1. Na2Zn(N3)4 (C2/m): DFT-r2SCAN volume of the unit cell (30 atoms) 430.2 Å³
2. TiSiN2O (Cc): DFT-PBEsol unit cell volume 282.0 Å³, number of formula units Z 4
3. CaTiO3 (Amm2): DFT-PBE volume of the conventional unit cell 120.0 Å³, number of formula units Z 2
4. GaAlCl4 (P21/c): DFT-HSE06 unit-cell volume 735.6 Å³, number of atoms in the cell 24, volume per atom 30.65 Å³
5. ZrTiSi2 (Pmc21): PET-MAD-S 1.6 (machine-learned potential) unit cell volume (8 atoms) 130.9 Å³
6. Pb4SeTe3 (Cmmm): DFT-r2SCAN conventional cell volume 536.3 Å³, number of formula units Z 2
7. BiScO4 (P2/c): DFT-r2SCAN cell volume (12 atoms) 151.4 Å³, volume per atom 12.62 Å³
8. YScCSe (P-3m1): DFT-r2SCAN volume of the conventional unit cell (8 atoms) 146.6 Å³
9. In4TeSeS2 (Fmm2): DFT-PBEsol unit-cell volume 856.7 Å³, number of formula units Z 4, volume per atom 26.77 Å³
10. TiSi (Cmcm): DFT (LDA) unit-cell volume 113.2 Å³, number of formula units Z 4
11. CsLaPbF6 (P321): DFT-r2SCAN unit cell volume (18 atoms) 310.0 Å³, volume per atom 17.22 Å³
12. NaBa4Be2Ti2B6O18Cl3 (P42nm): DFT-PBEsol cell volume 1027 Å³, number of formula units Z 2
13. AgPtPS2 (P21/c): DFT-HSE06 unit cell volume (20 atoms) 411.2 Å³
14. MoPd3 (R-3m): r2SCAN+rVV10 unit cell volume (hexagonal axes) 177.6 Å³, number of formula units Z 3
15. Pb2Mg2SeTe3 (Pmmm): MACE-MPA-0 (machine-learned potential) unit cell volume 241.0 Å³, number of atoms in the cell 8
16. In4P3Sb (I-42m): DFT-PBEsol cell volume V 439.4 Å³, number of atoms in the cell 16, volume per atom 27.46 Å³
17. Li2MnTi2S6 (C2/m): DFT-r2SCAN unit cell volume (Z = 2) 393.6 Å³
18. Ru2Co5 (R-3m): SevenNet-0 (machine-learned potential) volume of the unit cell (hexagonal axes) 256.4 Å³, number of atoms in the cell 21
19. Sc3LiAl2 (P4/mmm): DFT (LDA) unit cell volume (Z = 1) 112.4 Å³
20. chalcopyrite AgInS2: DFT-HSE06 cell volume V 397.1 Å³, number of formula units Z 4, volume per atom 24.82 Å³
21. CsRb3Se2 (P-4m2): DFT-r2SCAN cell volume 271.3 Å³, number of atoms in the cell 6
22. RhGa4Al (I4/mcm): DFT-r2SCAN cell volume V 394.3 Å³, number of atoms in the cell 24
23. PtNi2Cu3 (P-6m2): DFT (LDA) cell volume (Z = 1) 69.09 Å³
24. Rb2NdScSe4 (R3m): r2SCAN+rVV10 cell volume (hexagonal axes, 24 atoms) 716.6 Å³